Calculated properties

Within WC, BaMgZn2 (Amm2) is found to have a unit cell volume (8 atoms) of 202.1 Å³.